According to MACE-MPA-0 (machine-learned potential), LuCo3CuC (space group P6/mmm) has a cell volume per atom of 12.0 Å³/atom. According to HSE06, MgAu2SiSe4 (space group I-42m) has a lowest q = 0 optical phonon frequency ν_opt (minus sign if imaginary) of -26.17 cm-1. According to PET-MAD-S 1.6 (machine-learned potential), NaLiTe (space group P42/mmc) has a lowest q = 0 optical phonon frequency ν_opt (minus sign if imaginary) of 57.99 cm-1. According to RPBE, zinc blende beryllium selenide (space group F-43m) has an E_form of -0.74 eV/atom. According to r2SCAN+rVV10 with HSE06 band edges, tetragonal NbRu(101)/cubic aluminum phosphide (110) (remark: this method failed a lab check: a barrier's change between two metals on one substrate) has an n-type SBH of 0.27 eV and a p-type SBH of 2.00 eV. According to r2SCAN with HSE06 band edges, F on O's site in BaLa2O4 (space group Fd-3m) (in the growth that favours it most) has a defect formation energy with EF halfway between the VBM and CBM of -0.95 eV. At the r2SCAN level, ThMgSi2 (space group I41/amd) shows a N(EF) of 0.60 per eV per atom. According to r2SCAN+D3(BJ), ordered BiSbS1.5Te1.5 (space group R-3m) (+4.5% [1-100]/[0001] shear strain) has a lowest q = 0 optical phonon frequency ν_opt (minus sign if imaginary) of 10.03 cm-1. At the r2SCAN level, SrLa3O4Se3 (space group Amm2) shows an E_form of -2.89 eV/atom. According to r2SCAN, Ti2Au2In (space group P4/mbm) has a magnitude of CQ(In) of 80.5 MHz and a highest NQR transition frequency for In of 13.4 MHz. At the PBEsol level, WIr3Co2 (space group C2/m) (under uniaxial strain of -1.5% in the [001] direction) shows a cell volume per atom of 13.1 Å³/atom. At the r2SCAN level, Er3Si5 on Si(001), with segregated Sc shows an interface energy E_int of 0.55 J/m².